First-principles data

| Crystal | Space group | Case | Method | Remark | me* [m0] |
|---|---|---|---|---|---|
| Al2GaTe3 | C2/m | - | r2SCAN+rVV10 | - | 0.47 |
| TaLa2LiO6 | R-3 | - | BLYP | doubtful | 2.29 |
| TiAgKF6 | P312 | - | LDA | doubtful | 4.03 |
| PbO2Br2 | C2/m | - | r2SCAN+rVV10 | - | 22.00 |
| InRb3Sb2 | Ibam | - | r2SCAN+rVV10 | - | 0.17 |
| Tl2MgHfO6 | R3 | - | r²SCAN | - | 0.33 |
| LiZn4As3 | R-3m | - | r²SCAN | - | 0.23 |
| ZnCaSrTeO6 | Cm | - | r²SCAN | - | 0.41 |
| Al2Ga3P4As | R3m | keeping the Ga3Al2P4Sb lattice | PBEsol | doubtful | 0.10 |
| NbK2FrO4 | I-42m | - | SCAN | - | 0.52 |
| RuBa2TlO6 | C2/m | - | r²SCAN | - | 0.34 |
| GaScY6N8 | P2/m | biaxial ε∥ = +3%, (001) plane | r²SCAN | doubtful | 0.27 |
| Gd2VAsO8 | I-4m2 | 1 + 1 superlattice | PBEsol | doubtful | 4.24 |
| Sc2CaTe4 | Cmcm | - | r2SCAN+rVV10 | - | 0.56 |
| AlLiK2H6 | Fm-3m | - | LAK | - | 0.50 |
| gamma-Ge3N4 | Fd-3m | - | r²SCAN | - | 0.42 |
| Re2SCl12 | P2_1/m | - | r2SCAN+rVV10 | - | 24.00 |
| CsDy(C2O4)(SO4)·H2O | P2_1/c | - | r2SCAN+rVV10 | - | 21.00 |
| OsCuLaSrO6 | P1 | - | r²SCAN | - | 5.60 |
| In2NaKBr8 | I-4m2 | - | r2SCAN+rVV10 | - | 0.42 |
| PdNa2Br6 | P2_1/c | - | r2SCAN+rVV10 | - | 1.90 |
| Rb2SrCaAsP | Pm | 2 + 2 superlattice | HSE06 | - | 0.25 |
| PuCs2I5Cl | I4mm | - | r2SCAN+rVV10 | - | 7.90 |
| Y2MgTe4 | R-3m | - | rev-vdW-DF2 | - | 0.44 |